Formula	Space group	Case	Method	Remark	Result
Sc2CS	R-3m	-	HSE06 hybrid DFT	-	magnetic moment per atom 0.0 μ_B/atom
amorphous Hf–La–Al–O–N (19.4 at.% Hf, 13.2 at.% La, 6.2 at.% Al, 48.4 at.% O and 12.9 at.% N)	-	-	r2SCAN+rVV10	a learned potential made the glass; this method failed its lab check; its conductivities tend to be low	AF thermal conductivity at 600 K 0.865 W/m·K
MnSTe	#216	-	r2SCAN meta-GGA	-	ΔE_f -0.4 eV per atom
MgPdPt4As	P4/mmm	-	r2SCAN meta-GGA	-	ΔE_f -0.5 eV per atom
SrV6O11	P21/m	-	r2SCAN+U	-	average Sr Bader charge 1.66 e; average V Bader charge 2.03 e; average O Bader charge -1.26 e
HfMgPd₂	#225	+3% isotropic strain within the (111) plane	PET-OMat-S (machine-learned potential)	-	energy relative to the unstrained structure 18.25 meV atom⁻¹; mean in-plane stress σ_∥ (positive = tensile) 5.508 GPa
PtAl4Ge	P4/mmm	(101) surface, 3.4 Å film	r2SCAN+SOC	-	E_vac − E_F 4.1 eV
GaV2O4	I41/amd	-	r2SCAN+U	-	maximal altermagnetic spin-splitting energy 0.31 eV; mean altermagnetic band splitting 0.065 eV
La₅NS₄	#166	(112̄0) facet, slab thickness = 7.9 Å	GGA-PBEsol	-	surface energy per unit area 1.1 J/m²
LiO₁₂P₃Zr₂	#167	-	r2SCAN meta-GGA	-	P-site field-gradient asymmetry parameter 0.14
BaTe₈Ti₄	#166	-	r2SCAN+rVV10	-	C11 67.1 GPa; C12 16.3 GPa; C13 15.3 GPa; C33 35.7 GPa; C44 12.1 GPa; C14 -6.6 GPa
GaMn₄Ni₃	#123	-	r2SCAN meta-GGA	-	density ρ 7.47 g/cc; energy relative to the most stable decomposition products 30 meV atom⁻¹; cohesive energy 3.98 eV per atom; DOS(E_F) 0.56 per eV per atom
Ag₂BrF₂	#71	-	r2SCAN meta-GGA	-	silver electric field gradient (V_zz) -8.84 ×10²¹ V/m²; Ag-site field-gradient asymmetry parameter 0.50; bromine electric field gradient (V_zz) -43.1 ×10²¹ V/m²; Br-site field-gradient asymmetry parameter 0.17; abs(C_Q) for Br 321 MHz; max. NQR freq. (Br) 161 MHz
BaCuScTe₃	#63	-	r2SCAN+rVV10	-	volume per atom 29 A^3/atom
AlNScTi₂	#123	-	r2SCAN meta-GGA	-	average Sc Bader charge 1.43 e; average Ti Bader charge 1.12 e; average Al Bader charge -1.61 e; average N Bader charge -2.06 e
Li₃O₄Os	#13	-	r2SCAN meta-GGA	-	magnetic moment per atom 0.0 μ_B/atom
MoN₄Sc₂	#70	-	MS-B86bl	-	hole eff. mass (directional harmonic avg.) 0.957 mₑ
Ba2PdIn2	C2/m	-	r2SCAN meta-GGA	-	average Ba Bader charge 1.15 e; average Pd Bader charge -1.10 e; average In Bader charge -0.60 e
film of TaAs₂(101̄) on SrCaSn(001)	-	-	r2SCAN+rVV10	-	minimum interfacial distance 2.69 angstrom; interface dipole barrier 2.41 eV
Y2Ir4Ga3Al	P-4m2	-	r2SCAN meta-GGA	-	small-sphere absorption in water over the 400–700 nm range 14 μm²/μm³; small-sphere absorption in water over the 700–1350 nm range 5.9 μm²/μm³
Li₆NpO₆Rb	#166	-	r2SCAN meta-GGA	-	conduction-band effective mass 23.00 mₑ
NiRe electrode on a-HfSiO₄	-	-	r2SCAN meta-GGA	a learned potential made the glass	metal work function after separation from the dielectric 4.366 eV; work of separation with slabs frozen at the interface geometry 1.177 J/m²
Cl₄CuRbTl	#11	-	r2SCAN+rVV10	-	effective mass of holes in the b direction 0.96 mₑ
KNp(SO4)2	P-1	-	r2SCAN meta-GGA	-	energy above the convex hull 0.0 meV atom⁻¹; cohesive energy 5.02 eV per atom; density ρ 4.88 g/cc; formation energy with SOC -2.173 eV per atom